Computed values

crystal	space group	case	theory	result
ordered Ta0.5Nb0.5C	P4/mmm	-	DFT (r2SCAN)	lowest optical phonon frequency at Γ (imaginary shown as negative) 178.8 cm^-1
fluorite-type AuGa2	-	-	DFT (r2SCAN)	lowest optical phonon frequency at Γ (imaginary shown as negative) 137.6 cm^-1
InAl3As4	P-43m	-	DFT-PBEsol	lowest optical phonon frequency at Γ (imaginary shown as negative) 65.90 cm^-1; Tr(κL)/3 at 300 K 24.19 W/mK; average lattice thermal conductivity of the isotopically pure crystal at 300 K 24.23 W/mK
ordered Sc0.5Al0.5N	P-4m2	(001) biaxial strain, ε = -2.4%	DFT-PBEsol	lowest optical phonon frequency at Γ (imaginary shown as negative) 252.9 cm^-1